Calculated properties

At the r2SCAN meta-GGA level, YCo2GeP (I4mm) shows a net moment of 1.40 μB/formula unit.

According to r2SCAN meta-GGA, monoclinic CsAg₃Se₂ (C2/m, no. 12) has a net moment of 0.00 μB/formula unit.

According to r2SCAN meta-GGA, monoclinic Cu₃Al₃Ge₈Se₁₄ (C2, no. 5) has a magnetic moment of 0.00 μB/formula unit.

According to r2SCAN meta-GGA, tetragonal Li₈CeC (P4/nmm, no. 129) has a total spin moment of 0.00 μB/formula unit.

At the DFT (PBE) level, hexagonal Ru₄GeSi (P-6m2, no. 187) (remark: another spin order may be lower) shows a total spin moment of 1.40 μB per formula unit.

At the DFT (PBEsol) level, tetragonal Mo₂NH (I4₁/amd, no. 141) shows a total magnetic moment per formula unit of 0.00 μB.

According to r2SCAN+U, CrVO4-type TiPO4 (Cmcm) has a net moment of 0.00 μB/formula unit.

According to r2SCAN meta-GGA, hexagonal Cu₄SnGe (P-6m2, no. 187) has a magnetic moment per formula unit of 0.00 μB.

According to HSE06 hybrid DFT, tetragonal YFe₄Sn₆ (I-42m, no. 121) has a total spin moment per formula unit of 9.67 μB.

According to DFT (PBEsol), rhombohedral CaRuO₃ (R-3c, no. 167) (remark: doubtful) has a net magnetic moment of 0.00 μB per formula unit.

At the r2SCAN meta-GGA level, Y2Zn2TaN5 (Pm) shows a total spin moment per formula unit of 0.00 μB.

According to r2SCAN+rVV10, orthorhombic Hf₃BeSi₂Te (Cmcm, no. 63) has a total magnetic moment per formula unit of 0.00 μB.